Calculated properties

Formula	Theory	Remark	Result	observed
P63/mmc Ru(10-10) on Fd-3m Si(100)	r2SCAN+rVV10 with HSE06 band edges	this method failed a lab check: a barrier's change between two metals on one substrate	Schottky barrier to the conduction band 0.54 eV; Schottky barrier to the valence band 0.57 eV	Ru on Si: Schottky barrier for electrons = 0.76 eV (300 K, n-type, highest reported value)
Ti2C(100) on top of BiOI(001)	r2SCAN+rVV10 with HSE06 band edges	this method failed a lab check: a barrier's change between two metals on one substrate	Schottky barrier to the conduction band -0.630 eV; Schottky barrier to the valence band 2.64 eV	-
Mg(0001) on top of Cu2ZnSiS4(010)	r2SCAN+rVV10 with HSE06 band edges	this method failed a lab check: a barrier's change between two metals on one substrate	Schottky barrier to the conduction band 0.980 eV; Schottky barrier to the valence band 1.72 eV	-
NiAl(110) deposited on CdF2(111)	r2SCAN+rVV10 with HSE06 band edges	-	Schottky barrier to the conduction band 0.18 eV	-
Ir(001) deposited on LaAlO3(10−10)	r2SCAN+rVV10 with HSE06 band edges	-	Schottky barrier to the conduction band 2.64 eV	-
ZrB12(110) on top of MgO(100)	r2SCAN+rVV10 with HSE06 band edges	this method failed a lab check: a barrier's change between two metals on one substrate	Schottky barrier to the conduction band 2.00 eV; Schottky barrier to the valence band 4.69 eV	-
Al(100) on top of cubic BN(110)	r2SCAN+rVV10 with HSE06 band edges	this method failed a lab check: a barrier's change between two metals on one substrate	Schottky barrier to the conduction band 3.07 eV; Schottky barrier to the valence band 2.72 eV	-
P63/mmc C(0001) on P63/mmc BN(0001)	r2SCAN+rVV10 with HSE06 band edges	this method failed a lab check: a barrier's change between two metals on one substrate	Schottky barrier to the conduction band 3.48 eV; Schottky barrier to the valence band 2.03 eV	-
Pnma Co2Si(101) on Pm-3m Ca3PN(110)	r2SCAN+rVV10 with HSE06 band edges	this method failed a lab check: a barrier's change between two metals on one substrate	Schottky barrier to the conduction band 1.54 eV; Schottky barrier to the valence band 0.0797 eV	-
Ba0.6Al0.4O0.73N0.31 in contact with GaN	r2SCAN with hybrid band edges	a learned potential made the glass; this method failed a lab check: barrier for electrons	CBO (Ba0.6Al0.4O0.73N0.31 relative to GaN) 0.564 eV	-
Al(100) contact to single-layer ZrSe2	r2SCAN+rVV10 with HSE06 band edges	this method failed a lab check: a barrier's change between two contacts, against spectra	Schottky barrier to the conduction band 0.261 eV; Schottky barrier to the valence band 0.782 eV	-
Mo(110) contact to single-layer GaTe	r2SCAN+rVV10 with HSE06 band edges	this method failed a lab check: a barrier's change between two contacts, against spectra	Schottky barrier to the conduction band 0.66 eV; Schottky barrier to the valence band 1.463 eV	-